Computed values

Ga₃Al₂P₄Bi (R3m)
functional: r²SCAN
unit cell volume (hexagonal axes): 669.9 Å³
number of formula units Z: 3
volume per atom: 22.33 Å³

LiSmSn2 (Cmcm)
functional: r²SCAN
unit cell volume (16 atoms): 382.1 Å³

BaMg₂Au₃ (P4/mmm)
functional: HSE06
unit cell volume (Z = 1): 131.6 Å³

β-cristobalite SiO2 (I-42d)
functional: non-SCC DFTB (tight binding)
unit cell volume (12 atoms): 169.0 Å³

Y₆Ni₆Al₂Ga (Immm)
functional: r²SCAN
unit cell volume (Z = 2): 556.8 Å³

Rb₂CeAcS₄ (P2/m)
functional: r²SCAN+rVV10
unit cell volume: 248.5 Å³
number of atoms in the cell: 8
volume per atom: 31.06 Å³

K₂Co₂O₅ (Fdd2)
functional: r²SCAN+U
unit cell volume: 1135 Å³
number of atoms in the cell: 72

stannite Cu2HgSiTe4 (I-42m)
functional: PBEsol
unit cell volume: 438.0 Å³
number of formula units Z: 2

Zr₄WN₄ (I4/m)
functional: r²SCAN
unit cell volume: 228.2 Å³
number of atoms in the cell: 18
volume per atom: 12.68 Å³

Pb₅ZnSe₅Te (P3)
functional: PET-OMat-S (machine-learned potential)
unit cell volume: 437.6 Å³
number of formula units Z: 1
volume per atom: 36.46 Å³

CaSb₂ (Pnma)
functional: r²SCAN+rVV10
unit cell volume: 346.8 Å³
number of formula units Z: 4

CoC4N2H4Cl2 (Cmmm)
functional: r²SCAN
unit cell volume: 306.8 Å³
number of formula units Z: 2

Hf₄CuSi₄ (C2/m)
functional: r²SCAN
unit cell volume: 293.2 Å³
number of formula units Z: 2

Ba₃Pd₂PaO₉ (P-3m1)
functional: r²SCAN
unit cell volume (15 atoms): 217.9 Å³

Be₂Si₂NAs₃ (C2)
functional: r²SCAN
unit cell volume (16 atoms): 250.0 Å³

LiCrO₂ (C2/m)
functional: SevenNet-0 (machine-learned potential)
unit cell volume: 73.88 Å³
number of formula units Z: 2

InSn₂Te₃ (P-3m1)
functional: r²SCAN+rVV10
unit cell volume: 185.3 Å³
number of formula units Z: 1

RhSn₄ (R-3m)
functional: PBE
unit cell volume (hexagonal axes, 15 atoms): 377.7 Å³
volume per atom: 25.18 Å³

V₆O₁₃ (C2/m)
functional: r²SCAN+rVV10
unit cell volume (38 atoms): 428.6 Å³

MnSiTe₃ (C2/m)
functional: r²SCAN
unit cell volume (Z = 4): 593.6 Å³
volume per atom: 29.68 Å³

TmTaB₄ (P6/mmm)
functional: r²SCAN
unit cell volume: 60.30 Å³
number of formula units Z: 1
volume per atom: 10.05 Å³

LaAuSeS (Pbcm)
functional: r²SCAN+rVV10
unit cell volume: 371.8 Å³
number of atoms in the cell: 16

Pd₅CuAu₆ (Cmmm)
functional: r²SCAN
unit cell volume: 384.7 Å³
number of formula units Z: 2

Cu2TiSTe2 (C2/m)
functional: PBEsol
unit cell volume: 501.2 Å³
number of atoms in the cell: 24
volume per atom: 20.88 Å³

In₄NP₃ (P3m1)
functional: GFN1-xTB (tight binding)
unit cell volume: 195.4 Å³
number of formula units Z: 1
volume per atom: 24.42 Å³

C₄H₉N₅ (C2/c)
functional: rVV10
unit cell volume: 1225 Å³
number of formula units Z: 8

Ca2CuB (R3m)
functional: r²SCAN
unit cell volume (hexagonal axes, Z = 3): 277.6 Å³

Ta₂S (Pbcm)
functional: r²SCAN
unit cell volume: 632.9 Å³
number of formula units Z: 12

BiAsSb₆Se₁₂ (Pm)
functional: PBE+D3(BJ)
unit cell volume: 520.5 Å³
number of formula units Z: 1

Janus SnSSe (P3m1)
functional: r²SCAN+rVV10
unit cell volume: 74.08 Å³
number of formula units Z: 1

Fe₂PdNi₂ (P4/mbm)
functional: PBEsol
unit cell volume (Z = 2): 119.0 Å³

RhMn₃Ag₂ (Pm)
functional: r²SCAN
unit cell volume (Z = 1): 93.61 Å³
volume per atom: 15.60 Å³